When Li2ScIrO6 (P21/c) is calculated with DFT (r2SCAN), the spin-orbit-corrected cohesive energy E_coh is 4.94 eV atom⁻¹.